crystal  symmetry  functional  result
Nb<sub>2</sub>Re<sub>5</sub>W  #44  r2SCAN  cell volume (Z = 2) 249.8 Å³
CaCu2SiS4  I-42m  PBEsol  cell volume 306.6 Å³; number of atoms in the cell 16
Ta2NbAlCN3  Pmm2  r2SCAN  cell volume 82.85 Å³; number of atoms in the cell 8
cubic BaO<sub>3</sub>Zr  #221  PBEsol  cell volume 73.36 Å³; number of formula units Z 1; volume per atom 14.67 Å³
Cu<sub>2</sub>MgO<sub>4</sub>  #141  r2SCAN  cell volume (28 atoms) 314.7 Å³
AsIn<sub>4</sub>Se<sub>3</sub>  #139  r²SCAN+rVV10  cell volume 384.3 Å³; number of atoms in the cell 16
Ag<sub>5</sub>Y  #216  HSE06  cell volume (24 atoms) 477.5 Å³
HgO  #160  r2SCAN  cell volume (hexagonal axes, Z = 15) 519.4 Å³
BiCdO<sub>3</sub>  #146  TM  cell volume (hexagonal axes) 434.8 Å³; number of formula units Z 6
CuI<sub>3</sub>O<sub>9</sub>  #148  r²SCAN+rVV10  cell volume (hexagonal axes) 1068 Å³; number of atoms in the cell 78
Pt<sub>6</sub>SiZn<sub>5</sub>  #71  r2SCAN  cell volume 338.4 Å³; number of atoms in the cell 24
ordered ZnTe<sub>0.5</sub>S<sub>0.5</sub>  #26  r2SCAN  cell volume (8 atoms) 190.4 Å³; volume per atom 23.80 Å³
Ga<sub>4</sub>MoTiV  #119  HSE06  cell volume 211.7 Å³; number of formula units Z 2
ReSSe  Cm  rev-vdW-DF2  cell volume (Z = 4) 231.1 Å³; volume per atom 19.26 Å³
Cu<sub>2</sub>P<sub>2</sub>Zr  #164  r2SCAN  cell volume 77.00 Å³; number of atoms in the cell 5
CaMg<sub>4</sub>O<sub>5</sub>  #71  LDA  cell volume 198.1 Å³; number of atoms in the cell 20; volume per atom 9.905 Å³